Computed values

We ran r2SCAN + SOC on conduction electrons in trigonal CuScS2 (P3m1) (remark: The undoped crystal's own electrons and holes change the coefficient by 10 μV/K or more up to 10¹⁸ per cm³ at 900 K, and the second set's often at heavier doping and lower temperature too. Those values hang on the gap, and on giving electrons and holes the same relaxation time. r2SCAN usually makes a gap too narrow. HSE06 gives these bands a gap of 1.89 eV) and found that its largest ratio of power factor to scattering time at 300 K is 15 ×10¹⁰ W/(m K² s), its largest ratio of power factor to scattering time at 600 K is 45 ×10¹⁰ W/(m K² s) and its largest ratio of power factor to scattering time at 900 K is 78 ×10¹⁰ W/(m K² s).

We ran HSE06 + SOC on conduction electrons in tetragonal AlVO4 (aluminium orthovanadate) (I-4) and found that its largest ratio of power factor to scattering time at 300 K is 20 ×10¹⁰ W/(m K² s), its largest ratio of power factor to scattering time at 600 K is 26 ×10¹⁰ W/(m K² s) and its largest ratio of power factor to scattering time at 900 K is 25 ×10¹⁰ W/(m K² s).

We ran r2SCAN + SOC on p-type transport in monoclinic ZrMo2O8 (zirconium(IV) molybdate) (C2/m) and found that its largest ratio of power factor to scattering time at 300 K is 12 ×10¹⁰ W/(m K² s), its largest ratio of power factor to scattering time at 600 K is 23 ×10¹⁰ W/(m K² s) and its largest ratio of power factor to scattering time at 900 K is 28 ×10¹⁰ W/(m K² s).

When p-type transport in tetragonal Mg2Rh5GaB2 (P4/mbm) is calculated with r2SCAN + SOC (remark: The undoped crystal's own electrons and holes change the coefficient by 10 μV/K or more up to 10²¹ per cm³ at 300 K, up to 10²¹ at 600 K and up to 10²¹ at 900 K, and the second set's often at heavier doping and lower temperature too. Those values hang on the overlap, and on giving electrons and holes the same relaxation time. r2SCAN can close a real gap), the largest ratio of power factor to scattering time at 300 K is 4.0 ×10¹⁰ W/(m K² s), the largest ratio of power factor to scattering time at 600 K is 11 ×10¹⁰ W/(m K² s) and the largest ratio of power factor to scattering time at 900 K is 21 ×10¹⁰ W/(m K² s).

We ran r2SCAN + SOC on electrons in Y4TiO4Se4 (C2/m) (remark: The undoped crystal's own electrons and holes change the coefficient by 10 μV/K or more up to 10¹⁸ per cm³ at 600 K and up to 10¹⁹ at 900 K, and the second set's often at heavier doping and lower temperature too. Those values hang on the gap, and on giving electrons and holes the same relaxation time. r2SCAN usually makes a gap too narrow. HSE06 gives these bands a gap of 1.18 eV) and found that its largest ratio of power factor to scattering time at 300 K is 15 ×10¹⁰ W/(m K² s), its largest ratio of power factor to scattering time at 600 K is 23 ×10¹⁰ W/(m K² s) and its largest ratio of power factor to scattering time at 900 K is 25 ×10¹⁰ W/(m K² s).

We ran r2SCAN + SOC on conduction electrons in monoclinic Sr2IrNbO6 (C2/m) and found that its largest ratio of power factor to scattering time at 300 K is 24 ×10¹⁰ W/(m K² s), its largest ratio of power factor to scattering time at 600 K is 47 ×10¹⁰ W/(m K² s) and its largest ratio of power factor to scattering time at 900 K is 65 ×10¹⁰ W/(m K² s).

We ran HSE06 + SOC on holes in Ca2HfZrO6 (P21/c) and found that its largest ratio of power factor to scattering time at 300 K is 9.3 ×10¹⁰ W/(m K² s), its largest ratio of power factor to scattering time at 600 K is 21 ×10¹⁰ W/(m K² s) and its largest ratio of power factor to scattering time at 900 K is 26 ×10¹⁰ W/(m K² s).

When p-type transport in monoclinic AgHgSbSe2 (P21/m) is calculated with HSE06 + SOC, the peak τ-scaled power factor σS²/τ at 300 K under the constraint abs(S) ≥ 100 μV K⁻¹ is 3.0 ×10¹⁰ W/(m K² s) and the peak τ-scaled power factor σS²/τ at 600 K under the constraint abs(S) ≥ 100 μV K⁻¹ is 12 ×10¹⁰ W/(m K² s).

We ran HSE06 + SOC on conduction electrons in tetragonal Ba2SrMoO6 (I4/m) and found that its largest ratio of power factor to scattering time at 300 K is 11 ×10¹⁰ W/(m K² s), its largest ratio of power factor to scattering time at 600 K is 32 ×10¹⁰ W/(m K² s) and its largest ratio of power factor to scattering time at 900 K is 47 ×10¹⁰ W/(m K² s).

We ran r2SCAN + SOC on conduction electrons in rhombohedral SrCaTeSe (R3m) and found that its largest ratio of power factor to scattering time at 300 K is 10 ×10¹⁰ W/(m K² s), its largest ratio of power factor to scattering time at 600 K is 29 ×10¹⁰ W/(m K² s) and its largest ratio of power factor to scattering time at 900 K is 52 ×10¹⁰ W/(m K² s).

We ran r2SCAN + SOC on conduction electrons in cubic Rb2LiDyBr6 (Fm-3m) and found that its largest ratio of power factor to scattering time at 300 K is 13 ×10¹⁰ W/(m K² s), its largest ratio of power factor to scattering time at 600 K is 27 ×10¹⁰ W/(m K² s) and its largest ratio of power factor to scattering time at 900 K is 33 ×10¹⁰ W/(m K² s).

We ran r2SCAN + SOC on conduction electrons in tetragonal MgSnO3 (magnesium metastannate) (I4/mcm) and found that its largest ratio of power factor to scattering time at 300 K is 2.1 ×10¹⁰ W/(m K² s), its largest ratio of power factor to scattering time at 600 K is 5.8 ×10¹⁰ W/(m K² s) and its largest ratio of power factor to scattering time at 900 K is 11 ×10¹⁰ W/(m K² s).

When conduction electrons in tetragonal Cs2HgF4 (I4/mmm) is calculated with r2SCAN + SOC, the largest ratio of power factor to scattering time at 300 K is 3.3 ×10¹⁰ W/(m K² s), the largest ratio of power factor to scattering time at 600 K is 9.3 ×10¹⁰ W/(m K² s) and the largest ratio of power factor to scattering time at 900 K is 17 ×10¹⁰ W/(m K² s).

We ran r2SCAN + SOC on p-type transport in orthorhombic BaNb2O6 (barium metaniobate) (Pmma) and found that its largest ratio of power factor to scattering time at 300 K is 17 ×10¹⁰ W/(m K² s), its largest ratio of power factor to scattering time at 600 K is 30 ×10¹⁰ W/(m K² s) and its largest ratio of power factor to scattering time at 900 K is 40 ×10¹⁰ W/(m K² s).

When holes in ZnCl2 (I-42d) is calculated with HSE06 + SOC, the largest ratio of power factor to scattering time at 300 K is 17 ×10¹⁰ W/(m K² s), the largest ratio of power factor to scattering time at 600 K is 43 ×10¹⁰ W/(m K² s) and the largest ratio of power factor to scattering time at 900 K is 56 ×10¹⁰ W/(m K² s).

We ran r2SCAN + SOC on conduction electrons in alpha-tristrontium phosphate and found that its largest ratio of power factor to scattering time at 300 K is 11 ×10¹⁰ W/(m K² s), its largest ratio of power factor to scattering time at 600 K is 28 ×10¹⁰ W/(m K² s) and its largest ratio of power factor to scattering time at 900 K is 48 ×10¹⁰ W/(m K² s).

When conduction electrons in monoclinic SrSnSe2 (Cm) is calculated with r2SCAN + SOC (remark: The undoped crystal's own electrons and holes change the coefficient by 10 μV/K or more up to 10¹⁸ per cm³ at 600 K and up to 10¹⁹ at 900 K, and the second set's often at heavier doping and lower temperature too. Those values hang on the gap, and on giving electrons and holes the same relaxation time. r2SCAN usually makes a gap too narrow. HSE06 gives these bands a gap of 0.62 eV), the peak τ-scaled power factor σS²/τ at 300 K under the constraint abs(S) ≥ 100 μV K⁻¹ is 4.6 ×10¹⁰ W/(m K² s), the peak τ-scaled power factor σS²/τ at 600 K under the constraint abs(S) ≥ 100 μV K⁻¹ is 15 ×10¹⁰ W/(m K² s) and the peak τ-scaled power factor σS²/τ at 900 K under the constraint abs(S) ≥ 100 μV K⁻¹ is 42 ×10¹⁰ W/(m K² s).

We ran r2SCAN + SOC on p-type transport in monoclinic BaPd2Se4 (P21/m) (remark: The undoped crystal's own electrons and holes change the coefficient by 10 μV/K or more up to 10¹⁸ per cm³ at 600 K and up to 10¹⁹ at 900 K, and the second set's often at heavier doping and lower temperature too. Those values, of which some even have their sign reversed, hang on the gap, and on giving electrons and holes the same relaxation time. r2SCAN usually makes a gap too narrow. HSE06 gives these bands a gap of 1.09 eV) and found that its peak τ-scaled power factor σS²/τ at 300 K under the constraint abs(S) ≥ 100 μV K⁻¹ is 8.9 ×10¹⁰ W/(m K² s).

When p-type transport in trigonal CaTiTeO6 (P312) is calculated with HSE06 + SOC (remark: The holes are so heavy that they may hop rather than move in bands, which the calculation assumes), the largest ratio of power factor to scattering time at 300 K is 16 ×10¹⁰ W/(m K² s), the largest ratio of power factor to scattering time at 600 K is 19 ×10¹⁰ W/(m K² s) and the largest ratio of power factor to scattering time at 900 K is 20 ×10¹⁰ W/(m K² s).

We ran HSE06 + SOC on p-type transport in trigonal CaAl2C2 (P-3m1) and found that its peak τ-scaled power factor σS²/τ at 300 K under the constraint abs(S) ≥ 100 μV K⁻¹ is 20 ×10¹⁰ W/(m K² s).

We ran r2SCAN + SOC on p-type transport in tetragonal CuMg2GaSe4 (I-42m) and found that its largest ratio of power factor to scattering time at 300 K is 16 ×10¹⁰ W/(m K² s), its largest ratio of power factor to scattering time at 600 K is 33 ×10¹⁰ W/(m K² s) and its largest ratio of power factor to scattering time at 900 K is 38 ×10¹⁰ W/(m K² s).

When conduction electrons in cubic AuSbF6 (Fm-3m) is calculated with HSE06 + SOC, the largest ratio of power factor to scattering time at 300 K is 3.0 ×10¹⁰ W/(m K² s), the largest ratio of power factor to scattering time at 600 K is 8.4 ×10¹⁰ W/(m K² s) and the largest ratio of power factor to scattering time at 900 K is 15 ×10¹⁰ W/(m K² s).

We ran r2SCAN + SOC on p-type transport in triclinic Sc11Nb3O24 (P1) and found that its largest ratio of power factor to scattering time at 300 K is 9.8 ×10¹⁰ W/(m K² s), its largest ratio of power factor to scattering time at 600 K is 13 ×10¹⁰ W/(m K² s) and its largest ratio of power factor to scattering time at 900 K is 13 ×10¹⁰ W/(m K² s).

When conduction electrons in tetragonal CuAl3As2Se2 (P-4m2) is calculated with r2SCAN + SOC, the largest ratio of power factor to scattering time at 300 K is 9.8 ×10¹⁰ W/(m K² s), the largest ratio of power factor to scattering time at 600 K is 27 ×10¹⁰ W/(m K² s) and the largest ratio of power factor to scattering time at 900 K is 53 ×10¹⁰ W/(m K² s).

We ran r2SCAN + SOC on p-type transport in hexagonal PbNb3S6 (P63/mcm) (remark: The undoped crystal's own electrons and holes change the coefficient by 10 μV/K or more up to 10²¹ per cm³ at 300 K, up to 10²¹ at 600 K and up to 10²¹ at 900 K, and the second set's often at heavier doping and lower temperature too. Those values hang on the overlap, and on giving electrons and holes the same relaxation time. r2SCAN can close a real gap. HSE06 gives these bands no gap) and found that its largest ratio of power factor to scattering time at 300 K is 2.0 ×10¹⁰ W/(m K² s), its largest ratio of power factor to scattering time at 600 K is 7.4 ×10¹⁰ W/(m K² s) and its largest ratio of power factor to scattering time at 900 K is 14 ×10¹⁰ W/(m K² s).

When conduction electrons in monoclinic LaCuMgSe3 (P21/m) is calculated with r2SCAN + SOC (remark: The undoped crystal's own electrons and holes change the coefficient by 10 μV/K or more up to 10¹⁸ per cm³ at 900 K, and the second set's often at heavier doping and lower temperature too. Those values hang on the gap, and on giving electrons and holes the same relaxation time. r2SCAN usually makes a gap too narrow. HSE06 gives these bands a gap of 1.49 eV), the largest ratio of power factor to scattering time at 300 K is 3.5 ×10¹⁰ W/(m K² s), the largest ratio of power factor to scattering time at 600 K is 9.2 ×10¹⁰ W/(m K² s) and the largest ratio of power factor to scattering time at 900 K is 16 ×10¹⁰ W/(m K² s).

We ran r2SCAN + SOC on conduction electrons in rhombohedral Sr2O(CN2) (R-3m) and found that its largest ratio of power factor to scattering time at 300 K is 16 ×10¹⁰ W/(m K² s), its largest ratio of power factor to scattering time at 600 K is 46 ×10¹⁰ W/(m K² s) and its largest ratio of power factor to scattering time at 900 K is 77 ×10¹⁰ W/(m K² s).

We ran r2SCAN + SOC on conduction electrons in tetragonal Cs3Mg2Cl7 (I4/mmm) and found that its largest ratio of power factor to scattering time at 300 K is 2.8 ×10¹⁰ W/(m K² s), its largest ratio of power factor to scattering time at 600 K is 7.2 ×10¹⁰ W/(m K² s) and its largest ratio of power factor to scattering time at 900 K is 11 ×10¹⁰ W/(m K² s).

When conduction electrons in cubic ordered Cd0.75Zn0.25S (P-43m) is calculated with r2SCAN + SOC, the largest ratio of power factor to scattering time at 300 K is 1.6 ×10¹⁰ W/(m K² s), the largest ratio of power factor to scattering time at 600 K is 4.5 ×10¹⁰ W/(m K² s) and the largest ratio of power factor to scattering time at 900 K is 8.0 ×10¹⁰ W/(m K² s).

We ran r2SCAN + SOC on holes in PtTi3S8 (R-3m) (remark: The undoped crystal's own electrons and holes change the coefficient by 10 μV/K or more up to 10¹⁹ per cm³ at 600 K and up to 10²⁰ at 900 K, and the second set's often at heavier doping and lower temperature too. Those values hang on the gap, and on giving electrons and holes the same relaxation time. r2SCAN usually makes a gap too narrow. HSE06 gives these bands a gap of 0.74 eV) and found that its peak τ-scaled power factor σS²/τ at 600 K under the constraint abs(S) ≥ 100 μV K⁻¹ is 30 ×10¹⁰ W/(m K² s).

We ran r2SCAN + SOC on conduction electrons in monoclinic Hg3TeS2 (Cc) (remark: The undoped crystal's own electrons and holes change the coefficient by 10 μV/K or more up to 10¹⁸ per cm³ at 300 K, up to 10¹⁹ at 600 K and up to 10¹⁹ at 900 K, and the second set's often at heavier doping and lower temperature too. Those values hang on the gap, and on giving electrons and holes the same relaxation time. r2SCAN usually makes a gap too narrow) and found that its largest ratio of power factor to scattering time at 300 K is 0.93 ×10¹⁰ W/(m K² s), its largest ratio of power factor to scattering time at 600 K is 2.4 ×10¹⁰ W/(m K² s) and its largest ratio of power factor to scattering time at 900 K is 4.8 ×10¹⁰ W/(m K² s).

When electrons in Li2SnSe3 (Cc) is calculated with r2SCAN + SOC, the largest ratio of power factor to scattering time at 300 K is 6.6 ×10¹⁰ W/(m K² s), the largest ratio of power factor to scattering time at 600 K is 16 ×10¹⁰ W/(m K² s) and the largest ratio of power factor to scattering time at 900 K is 25 ×10¹⁰ W/(m K² s).